Simulation summary

tetragonal Ni₁₂Ge₃Si (space group P4/mmm) / DFT (r2SCAN) / convex hull distance ΔE_hull 1 meV/atom / E_coh 4.80 eV/atom / DOS at the Fermi level 0.52 per eV per atom / Sommerfeld constant without mass enhancement 19.7 mJ/(mol K²) / mass density 9.08 g/cm³
hexagonal Ti₂RhPdAl₂ (space group P-6m2) / DFT (r2SCAN) / convex hull distance ΔE_hull 41 meV/atom / E_coh 5.11 eV/atom / DOS at the Fermi level 0.57 per eV per atom / Sommerfeld constant without mass enhancement 8.10 mJ/(mol K²) / mass density 6.66 g/cm³
hexagonal NiGa (space group P6/mmm) / DFT (r2SCAN) / convex hull distance ΔE_hull 0.0 meV/atom / E_coh 4.15 eV/atom / DOS at the Fermi level 0.37 per eV per atom / Sommerfeld constant without mass enhancement 1.72 mJ/(mol K²) / mass density 7.69 g/cm³
tetragonal MgRuBi (space group I4/mmm) / DFT (r2SCAN) / convex hull distance ΔE_hull 41 meV/atom / E_coh 3.57 eV/atom / DOS at the Fermi level 0.45 per eV per atom / Sommerfeld constant without mass enhancement 3.21 mJ/(mol K²) / mass density 8.95 g/cm³ / E_form (SOC) -0.098 eV/atom
tetragonal La₂Pd₂AsPO₂ (space group P4mm) / DFT (r2SCAN) / convex hull distance ΔE_hull 8 meV/atom / E_coh 5.58 eV/atom / DOS at the Fermi level 0.36 per eV per atom / Sommerfeld constant without mass enhancement 6.72 mJ/(mol K²) / mass density 7.12 g/cm³
tetragonal LaY₉In₂ (space group P4/mmm) / DFT (r2SCAN) / convex hull distance ΔE_hull 70 meV/atom / E_coh 4.00 eV/atom / DOS at the Fermi level 0.78 per eV per atom / Sommerfeld constant without mass enhancement 22.2 mJ/(mol K²) / mass density 5.24 g/cm³
cubic LiCeIrH₆ (space group F-43m) / DFT (r2SCAN) / convex hull distance ΔE_hull 35 meV/atom / E_coh 3.51 eV/atom / DOS at the Fermi level 0.33 per eV per atom / Sommerfeld constant without mass enhancement 7.11 mJ/(mol K²) / mass density 6.16 g/cm³ / E_form (SOC) -0.543 eV/atom
Cs2TlF4 (space group I4/mmm) / DFT (r2SCAN) / convex hull distance ΔE_hull 73 meV/atom / E_coh 3.49 eV/atom / DOS at the Fermi level 0.16 per eV per atom / Sommerfeld constant without mass enhancement 2.66 mJ/(mol K²) / mass density 5.53 g/cm³ / E_form (SOC) -2.477 eV/atom
CrRuPt2 (space group P4/mmm) / DFT (r2SCAN) / convex hull distance ΔE_hull 126 meV/atom / E_coh 5.47 eV/atom / DOS at the Fermi level 1.02 per eV per atom / Sommerfeld constant without mass enhancement 9.60 mJ/(mol K²) / mass density 15.79 g/cm³ / E_form (SOC) -0.183 eV/atom
tetragonal Ca₂Cu₄SnSb₃ (space group P-4m2) / DFT (r2SCAN) / convex hull distance ΔE_hull 47 meV/atom / E_coh 3.50 eV/atom / DOS at the Fermi level 0.30 per eV per atom / Sommerfeld constant without mass enhancement 7.0 mJ/(mol K²) / mass density 6.39 g/cm³ / E_form (SOC) -0.430 eV/atom
tetragonal Sc₂MgZn (space group P4/mmm) / DFT (r2SCAN) / convex hull distance ΔE_hull 11 meV/atom / E_coh 3.03 eV/atom / DOS at the Fermi level 0.99 per eV per atom / Sommerfeld constant without mass enhancement 9.32 mJ/(mol K²) / mass density 3.56 g/cm³
tetragonal CaCu₂Zn₂ (space group I4/mmm) / DFT (r2SCAN) / convex hull distance ΔE_hull 62 meV/atom / E_coh 2.72 eV/atom / DOS at the Fermi level 0.40 per eV per atom / Sommerfeld constant without mass enhancement 4.75 mJ/(mol K²) / mass density 5.74 g/cm³
tetragonal Ir₃InGa₂ (space group P4/mmm) / DFT (r2SCAN) / convex hull distance ΔE_hull 14 meV/atom / E_coh 5.27 eV/atom / DOS at the Fermi level 0.29 per eV per atom / Sommerfeld constant without mass enhancement 4.08 mJ/(mol K²) / mass density 15.51 g/cm³ / E_form (SOC) -0.333 eV/atom
LaY2Pt9 (space group R-3m) / DFT (r2SCAN) / convex hull distance ΔE_hull 13 meV/atom / E_coh 6.31 eV/atom / DOS at the Fermi level 0.76 per eV per atom / Sommerfeld constant without mass enhancement 21.5 mJ/(mol K²) / mass density 15.4 g/cm³ / E_form (SOC) -1.009 eV/atom
orthorhombic ZrTiNi₂ (space group Amm2) / DFT (r2SCAN) / convex hull distance ΔE_hull 39 meV/atom / E_coh 5.31 eV/atom / DOS at the Fermi level 0.55 per eV per atom / Sommerfeld constant without mass enhancement 5.20 mJ/(mol K²) / mass density 7.05 g/cm³
cubic BaLaFe₂O₆ (space group Fm-3m) / r2SCAN+U / convex hull distance ΔE_hull 48 meV/atom / DOS at the Fermi level 0.12 per eV per atom / Sommerfeld constant without mass enhancement 2.9 mJ/(mol K²) / mass density 6.59 g/cm³
hexagonal Sr₁₀Bi₃Sb₃ (space group P-62m) / r2SCAN+rVV10 / convex hull distance ΔE_hull 2 meV/atom / E_coh 3.37 eV/atom / DOS at the Fermi level 0.05 per eV per atom / Sommerfeld constant without mass enhancement 1.8 mJ/(mol K²) / mass density 5.24 g/cm³ / E_form (SOC) -1.147 eV/atom
cubic YRhPdIn (space group F-43m) / DFT (r2SCAN) / convex hull distance ΔE_hull 43 meV/atom / E_coh 4.81 eV/atom / DOS at the Fermi level 0.65 per eV per atom / Sommerfeld constant without mass enhancement 6.08 mJ/(mol K²) / mass density 9.21 g/cm³
rhombohedral Y₂InC (space group R-3m) / DFT (r2SCAN) / convex hull distance ΔE_hull 85 meV/atom / E_coh 5.10 eV/atom / DOS at the Fermi level 0.56 per eV per atom / Sommerfeld constant without mass enhancement 5.32 mJ/(mol K²) / mass density 5.53 g/cm³
Fe2AuO (space group Ima2) / DFT (r2SCAN) / convex hull distance ΔE_hull 236 meV/atom / E_coh 4.38 eV/atom / DOS at the Fermi level 0.34 per eV per atom / Sommerfeld constant without mass enhancement 3.24 mJ/(mol K²) / mass density 10.07 g/cm³ / E_form (SOC) -0.485 eV/atom
orthorhombic Nb₁₄PdPt (space group Cmmm) / DFT (r2SCAN) / convex hull distance ΔE_hull 38 meV/atom / E_coh 6.38 eV/atom / DOS at the Fermi level 0.91 per eV per atom / Sommerfeld constant without mass enhancement 34.2 mJ/(mol K²) / mass density 9.46 g/cm³ / E_form (SOC) -0.142 eV/atom
tetragonal LaCuAl₂Si (space group I4mm) / DFT (r2SCAN) / convex hull distance ΔE_hull 1 meV/atom / E_coh 4.51 eV/atom / DOS at the Fermi level 0.28 per eV per atom / Sommerfeld constant without mass enhancement 3.30 mJ/(mol K²) / mass density 5.07 g/cm³
Cs2LiNiCl6 (space group P-3m1) / r2SCAN+U+rVV10 / convex hull distance ΔE_hull 43 meV/atom / DOS at the Fermi level 0.37 per eV per atom / Sommerfeld constant without mass enhancement 8.7 mJ/(mol K²) / mass density 3.53 g/cm³
rhombohedral Sc₂SI₂ (space group R-3m) / r2SCAN+rVV10 / convex hull distance ΔE_hull 0.0 meV/atom / E_coh 4.58 eV/atom / DOS at the Fermi level 0.29 per eV per atom / Sommerfeld constant without mass enhancement 3.35 mJ/(mol K²) / mass density 4.78 g/cm³ / E_form (SOC) -1.692 eV/atom